{"formula": "orthorhombic Ni2Cu3Zn3", "sg": "Pmmm", "xc": "r2SCAN meta-GGA", "nickel 3d density of states at the Fermi energy per eV per nickel atom": 0.65, "copper 3d density of states at the Fermi energy per eV per copper atom": 0.10, "zinc 3d density of states at the Fermi energy per eV per zinc atom": 0.010}
{"formula": "orthorhombic Sr2NiSi3", "sg": "Fmmm", "xc": "r2SCAN meta-GGA", "strontium 4d density of states at the Fermi energy per eV per strontium atom": 0.32, "nickel 3d density of states at the Fermi energy per eV per nickel atom": 0.56, "silicon 3p density of states at the Fermi energy per eV per silicon atom": 0.34}
{"formula": "orthorhombic Rh3Pt3B2", "sg": "Cmcm", "xc": "r2SCAN meta-GGA", "rhodium 4d density of states at the Fermi energy per eV per rhodium atom": 0.90, "platinum 5d density of states at the Fermi energy per eV per platinum atom": 0.64, "boron 2p density of states at the Fermi energy per eV per boron atom": 0.095}
{"formula": "monoclinic ScTe2", "sg": "C2/m", "xc": "r2SCAN+rVV10", "scandium 3d density of states at the Fermi energy per eV per scandium atom": 0.15, "tellurium 5s density of states at the Fermi energy per eV per tellurium atom": 0.006, "tellurium 5p density of states at the Fermi energy per eV per tellurium atom": 0.13}
{"formula": "orthorhombic HfNi2Pt", "sg": "Cmcm", "xc": "r2SCAN meta-GGA", "hafnium 5d density of states at the Fermi energy per eV per hafnium atom": 0.094, "nickel 3d density of states at the Fermi energy per eV per nickel atom": 0.25, "platinum 5d density of states at the Fermi energy per eV per platinum atom": 0.10}
{"formula": "C15 ScCo2", "xc": "r2SCAN meta-GGA", "scandium 3d density of states at the Fermi energy per eV per scandium atom": 0.36, "cobalt 3d density of states at the Fermi energy per eV per cobalt atom": 1.14}
{"formula": "Hf4Zn3In", "sg": "Pmmm", "xc": "r2SCAN meta-GGA", "hafnium 5d density of states at the Fermi energy per eV per hafnium atom": 1.09, "zinc 3d density of states at the Fermi energy per eV per zinc atom": 0.013, "indium 5s density of states at the Fermi energy per eV per indium atom": 0.009, "indium 5p density of states at the Fermi energy per eV per indium atom": 0.22}
{"formula": "hexagonal Ca2Pt", "sg": "P-62m", "xc": "r2SCAN meta-GGA", "calcium 3d density of states at the Fermi energy per eV per calcium atom": 0.27, "platinum 5d density of states at the Fermi energy per eV per platinum atom": 0.078}
{"formula": "orthorhombic CaIrPd", "sg": "Imma", "xc": "r2SCAN meta-GGA", "calcium 3d density of states at the Fermi energy per eV per calcium atom": 0.10, "iridium 5d density of states at the Fermi energy per eV per iridium atom": 0.79, "palladium 4d density of states at the Fermi energy per eV per palladium atom": 0.38}
{"formula": "Mg8Bi", "sg": "I4/mmm", "xc": "r2SCAN meta-GGA", "bismuth 6s density of states at the Fermi energy per eV per bismuth atom": 0.019, "bismuth 6p density of states at the Fermi energy per eV per bismuth atom": 0.26}
{"formula": "rhombohedral Ta2Al4C5", "sg": "R-3m", "xc": "r2SCAN meta-GGA", "tantalum 5d density of states at the Fermi energy per eV per tantalum atom": 0.37, "aluminum 3p density of states at the Fermi energy per eV per aluminum atom": 0.004, "carbon 2p density of states at the Fermi energy per eV per carbon atom": 0.11}
{"formula": "rhombohedral MgTi2Fe8Ga", "sg": "R3m", "xc": "r2SCAN meta-GGA", "titanium 3d density of states at the Fermi energy per eV per titanium atom": 0.48, "iron 3d density of states at the Fermi energy per eV per iron atom": 0.60, "gallium 4s density of states at the Fermi energy per eV per gallium atom": 0.019, "gallium 4p density of states at the Fermi energy per eV per gallium atom": 0.20}
{"formula": "tetragonal Y2ScIr4Ga3", "sg": "P-4m2", "xc": "r2SCAN meta-GGA", "yttrium 4d density of states at the Fermi energy per eV per yttrium atom": 0.54, "scandium 3d density of states at the Fermi energy per eV per scandium atom": 0.63, "iridium 5d density of states at the Fermi energy per eV per iridium atom": 0.37, "gallium 4s density of states at the Fermi energy per eV per gallium atom": 0.055, "gallium 4p density of states at the Fermi energy per eV per gallium atom": 0.41}
{"formula": "ZrCuAu", "sg": "P-6m2", "xc": "r2SCAN meta-GGA", "zirconium 4d density of states at the Fermi energy per eV per zirconium atom": 1.16, "copper 3d density of states at the Fermi energy per eV per copper atom": 0.076, "gold 5d density of states at the Fermi energy per eV per gold atom": 0.075}
{"formula": "tetragonal YNi4B2", "sg": "P4_2/mnm", "xc": "r2SCAN meta-GGA", "yttrium 4d density of states at the Fermi energy per eV per yttrium atom": 0.35, "nickel 3d density of states at the Fermi energy per eV per nickel atom": 0.50, "boron 2p density of states at the Fermi energy per eV per boron atom": 0.29}
{"formula": "trigonal HfPd3Ga2", "sg": "P-3m1", "xc": "r2SCAN meta-GGA", "hafnium 5d density of states at the Fermi energy per eV per hafnium atom": 0.78, "palladium 4d density of states at the Fermi energy per eV per palladium atom": 0.22, "gallium 4s density of states at the Fermi energy per eV per gallium atom": 0.051, "gallium 4p density of states at the Fermi energy per eV per gallium atom": 0.29}
{"formula": "monoclinic La2CuPN", "sg": "P2_1/m", "xc": "r2SCAN meta-GGA", "lanthanum 5d density of states at the Fermi energy per eV per lanthanum atom": 0.81, "lanthanum 4f density of states at the Fermi energy per eV per lanthanum atom": 0.058, "copper 3d density of states at the Fermi energy per eV per copper atom": 0.074, "phosphorus 3p density of states at the Fermi energy per eV per phosphorus atom": 0.058, "nitrogen 2p density of states at the Fermi energy per eV per nitrogen atom": 0.085}
{"formula": "K4PaPu3Te8", "sg": "R-3m", "xc": "r2SCAN+rVV10", "protactinium 6d density of states at the Fermi energy per eV per protactinium atom": 0.12, "protactinium 5f density of states at the Fermi energy per eV per protactinium atom": 1.00, "plutonium 6d density of states at the Fermi energy per eV per plutonium atom": 0.14, "plutonium 5f density of states at the Fermi energy per eV per plutonium atom": 3.16, "tellurium 5s density of states at the Fermi energy per eV per tellurium atom": 0.002, "tellurium 5p density of states at the Fermi energy per eV per tellurium atom": 0.021}
{"formula": "orthorhombic Ti5Fe6Al", "sg": "Immm", "xc": "r2SCAN meta-GGA", "titanium 3d density of states at the Fermi energy per eV per titanium atom": 0.12, "iron 3d density of states at the Fermi energy per eV per iron atom": 0.23, "aluminum 3p density of states at the Fermi energy per eV per aluminum atom": 0.23}
{"formula": "Sc2Co3Ge4", "sg": "Cmce", "xc": "r2SCAN meta-GGA", "scandium 3d density of states at the Fermi energy per eV per scandium atom": 0.41, "cobalt 3d density of states at the Fermi energy per eV per cobalt atom": 0.62, "germanium 4s density of states at the Fermi energy per eV per germanium atom": 0.017, "germanium 4p density of states at the Fermi energy per eV per germanium atom": 0.19}
{"formula": "monoclinic CuPtSe3", "sg": "C2/m", "xc": "r2SCAN meta-GGA", "copper 3d density of states at the Fermi energy per eV per copper atom": 0.45, "platinum 5d density of states at the Fermi energy per eV per platinum atom": 0.30, "selenium 4p density of states at the Fermi energy per eV per selenium atom": 0.64}
{"formula": "tetragonal Zr2TiPdN", "sg": "P4/mmm", "xc": "r2SCAN meta-GGA", "zirconium 4d density of states at the Fermi energy per eV per zirconium atom": 0.78, "titanium 3d density of states at the Fermi energy per eV per titanium atom": 1.14, "palladium 4d density of states at the Fermi energy per eV per palladium atom": 0.31, "nitrogen 2p density of states at the Fermi energy per eV per nitrogen atom": 0.030}
{"formula": "monoclinic Y6RhP2S3", "sg": "C2/m", "xc": "r2SCAN meta-GGA", "yttrium 4d density of states at the Fermi energy per eV per yttrium atom": 0.68, "rhodium 4d density of states at the Fermi energy per eV per rhodium atom": 0.23, "phosphorus 3p density of states at the Fermi energy per eV per phosphorus atom": 0.074, "sulfur 3p density of states at the Fermi energy per eV per sulfur atom": 0.056}
{"formula": "orthorhombic La2Fe2Ga", "sg": "Immm", "xc": "r2SCAN meta-GGA", "lanthanum 5d density of states at the Fermi energy per eV per lanthanum atom": 0.62, "lanthanum 4f density of states at the Fermi energy per eV per lanthanum atom": 0.077, "iron 3d density of states at the Fermi energy per eV per iron atom": 0.73, "gallium 4s density of states at the Fermi energy per eV per gallium atom": 0.019, "gallium 4p density of states at the Fermi energy per eV per gallium atom": 0.34}
{"formula": "VCuAl2", "sg": "P4/mmm", "xc": "r2SCAN meta-GGA", "vanadium 3d density of states at the Fermi energy per eV per vanadium atom": 0.87, "copper 3d density of states at the Fermi energy per eV per copper atom": 0.040, "aluminum 3p density of states at the Fermi energy per eV per aluminum atom": 0.12}
{"formula": "TiVMo6", "sg": "P4/mmm", "xc": "r2SCAN meta-GGA", "titanium 3d density of states at the Fermi energy per eV per titanium atom": 0.52, "vanadium 3d density of states at the Fermi energy per eV per vanadium atom": 0.49, "molybdenum 4d density of states at the Fermi energy per eV per molybdenum atom": 0.42}
{"formula": "tetragonal ZrNbMo", "sg": "I4mm", "xc": "r2SCAN meta-GGA", "zirconium 4d density of states at the Fermi energy per eV per zirconium atom": 0.94, "niobium 4d density of states at the Fermi energy per eV per niobium atom": 0.95, "molybdenum 4d density of states at the Fermi energy per eV per molybdenum atom": 1.24}
{"formula": "PdCu3Ga8", "sg": "Pm-3m", "xc": "r2SCAN meta-GGA", "palladium 4d density of states at the Fermi energy per eV per palladium atom": 0.13, "copper 3d density of states at the Fermi energy per eV per copper atom": 0.094, "gallium 4s density of states at the Fermi energy per eV per gallium atom": 0.080, "gallium 4p density of states at the Fermi energy per eV per gallium atom": 0.28}
{"formula": "hexagonal ZrCu3Al2", "sg": "P6/mmm", "xc": "r2SCAN meta-GGA", "zirconium 4d density of states at the Fermi energy per eV per zirconium atom": 1.40, "copper 3d density of states at the Fermi energy per eV per copper atom": 0.12, "aluminum 3p density of states at the Fermi energy per eV per aluminum atom": 0.34}
{"formula": "MgZn2-type SmOs2", "xc": "r2SCAN meta-GGA", "samarium 5d density of states at the Fermi energy per eV per samarium atom": 0.40, "osmium 5d density of states at the Fermi energy per eV per osmium atom": 1.16}
{"formula": "tetragonal ScHf4N4", "sg": "I4/m", "xc": "r2SCAN meta-GGA", "scandium 3d density of states at the Fermi energy per eV per scandium atom": 0.62, "hafnium 5d density of states at the Fermi energy per eV per hafnium atom": 0.42, "nitrogen 2p density of states at the Fermi energy per eV per nitrogen atom": 0.094}
{"formula": "tetragonal Y2Ir5AlB2", "sg": "P4/mbm", "xc": "r2SCAN meta-GGA", "yttrium 4d density of states at the Fermi energy per eV per yttrium atom": 0.14, "iridium 5d density of states at the Fermi energy per eV per iridium atom": 0.21, "aluminum 3p density of states at the Fermi energy per eV per aluminum atom": 0.041, "boron 2p density of states at the Fermi energy per eV per boron atom": 0.081}